Calculated properties

Task: estimate the MGGAC result for zinc-blende gallium antimonide ((110) biaxial strain, ε∥ = +3%, ε⊥ = 0).
Answer: computed lowest direct bandgap 0.927 eV
In the lab, unstrained GaSb (F-43m) shows a band gap of 0.67 eV (298 K).

Q: What does hybrid DFT (HSE06) give for InAl3P3As [P3m1] (on the lattice of GaAl3P3As)?
A: The computed lowest direct bandgap is 2.568 eV, the G_VRH is 43.05 GPa, the aggregate Young's modulus Y (VRH) is 113.4 GPa, the elastic stiffness constant C11 is 165.5 GPa, the elastic stiffness constant C12 is 77.95 GPa and the elastic stiffness constant C13 is 61.47 GPa.

Task: estimate the hybrid DFT (HSE06) result for Mg4InNbO8 [F-43m].
Answer: computed lowest direct bandgap 4.795 eV

Task: estimate the r2SCAN+D4 result for AgSiAs [#160] (lattice parameters set to AgSiP values).
Answer: computed lowest direct bandgap 1.267 eV

Q: What does hybrid DFT (HSE06) give for MgGa2GeN4 [#6]?
A: The computed lowest direct bandgap is 2.910 eV.

Task: estimate the HSE03 result for HfPtS2Se2 [#8] (lattice parameters set to TiPtS2Se2 values).
Answer: computed lowest direct bandgap 1.340 eV

Task: estimate the r2SCANh+SOC result for Pb3Mg2S3Se2 [#160].
Answer: computed lowest direct bandgap 1.173 eV

Q: What does r2SCANh give for Au2InAlS2Se2 [#5] ((010) in-plane biaxial strain of -1%)?
A: The computed lowest direct bandgap is 2.828 eV.

Task: estimate the MVS result for a sheet of W2SeTe3 [Cm] (1 layer).
Answer: computed lowest direct bandgap 1.316 eV

Q: What does r2SCANh give for CZTS [#82]?
A: The computed lowest direct bandgap is 1.253 eV.

Task: estimate the DFT (PBEsol) result for TiCoBi [#216].
Answer: computed lowest direct bandgap 1.625 eV

Q: What does HISS give for CsRbAu2Te2Se4 [#5]?
A: The computed lowest direct bandgap is 2.309 eV.

Task: estimate the DFT (r2SCAN) result for Cu3Sc3SiSe8 [#81] ((001) in-plane biaxial strain of -3.6%).
Answer: computed lowest direct bandgap 1.632 eV

Q: What does hybrid DFT (HSE06) give for Cs2AuH5 [#107]?
A: The computed lowest direct bandgap is 2.327 eV.

Q: What does LC-ωPBE give for Bi3O4At [#123]?
A: The computed lowest direct bandgap is 6.640 eV and the median photon energy of the optical transitions is 10.98 eV.

Task: estimate the r2SCAN+SOC result for LiLu2NbO6 [#14] ((010) in-plane biaxial strain of -0.8%).
Answer: computed lowest direct bandgap 3.926 eV